Calculated properties

| Formula | Symmetry | Method | Result |
|---|---|---|---|
| triclinic RbCuMnF6 | P-1 | r2SCAN+U | cell volume V (18 atoms) 272.3 Å³ |
| monoclinic WPdAu3 | Cm | r²SCAN | cell volume V 164.3 Å³; number of atoms in the cell 10; volume per atom 16.43 Å³ |
| cubic CsAgTe | P213 | r²SCAN | cell volume V 456.4 Å³; number of formula units Z 4; volume per atom 38.03 Å³ |
| orthorhombic Nb2V3Tl | Amm2 | HSE | cell volume V 195.5 Å³; number of formula units Z 2 |
| GaAlNBi | Pmm2 | GGA-PBE | cell volume V 80.55 Å³; number of atoms in the cell 4 |
| CsSnBrCl2 perovskite | P4/mmm | r2SCAN+rVV10 | cell volume V 176.8 Å³; number of formula units Z 1; volume per atom 35.37 Å³ |
| InGa2Al2N5 | I-4m2 | PET-OMat-S (machine-learned potential) | cell volume V 241.4 Å³; number of formula units Z 2 |
| CoTiW2S6 | Cmcm | r2SCAN+rVV10 | cell volume V 1952 Å³; number of formula units Z 12 |
| Mn3V(PO4)4 | Pm | r2SCAN+U | cell volume V 277.4 Å³; number of formula units Z 1; volume per atom 11.56 Å³ |
| trigonal Sc3Ga2B4Al3N12 | P3 | MACE-MPA-0 (machine-learned potential) | cell volume V 237.5 Å³; number of atoms in the cell 24 |
| orthorhombic Sb2Se3 | Pnma | PET-OMATPES (a learned potential that was trained on r2SCAN), at its own relaxed structure and not DFT's | cell volume V (Z = 4) 579.6 Å³ |
| ilmenite-type NaNbO3 | - | GGA-PBEsol | cell volume V (hexagonal axes, Z = 6) 390.0 Å³ |
| H-LaBO3 | P21/m | HSE | cell volume V (Z = 2) 128.6 Å³; volume per atom 12.86 Å³ |
| MgAl2O4 spinel | Fd-3m | vdW-DF-cx | cell volume V 536.5 Å³; number of formula units Z 8 |
| rhombohedral Ge6H12N3OP | R3m | HSE06+D3 | cell volume V (hexagonal axes) 963.2 Å³; number of formula units Z 3 |
| orthorhombic tridymite (SiO2) | C2221 | r²SCAN | cell volume V 357.3 Å³; number of formula units Z 8 |
| orthorhombic ZnMoO4 | Cmcm | r²SCAN | cell volume V 314.2 Å³; number of formula units Z 4 |
| cubic MgCd3Se4 | P-43m | MACE-MPA-0 (machine-learned potential) | cell volume V 235.6 Å³; number of formula units Z 1 |
| cubic ThMnRh2 | Fm-3m | r²SCAN | cell volume V 298.4 Å³; number of formula units Z 4; volume per atom 18.65 Å³ |
| ilmenite-type LiNbO3 | R-3 | vdW-DF-cx | cell volume V (hexagonal axes, 30 atoms) 334.0 Å³ |
| trigonal CSi5 | P3m1 | GFN1-xTB (tight binding) | cell volume V (6 atoms) 109.8 Å³ |
| monoclinic Na4AuI2Cl | P2/m | r2SCAN+D3(BJ)-ATM+SOC | cell volume V 225.5 Å³; number of atoms in the cell 8 |
| monoclinic TaNbC2 | C2/m | r²SCAN | cell volume V (24 atoms) 268.8 Å³; volume per atom 11.20 Å³ |
| SiGe15 | P3m1 | GFN1-xTB (tight binding) | cell volume V (16 atoms) 387.0 Å³ |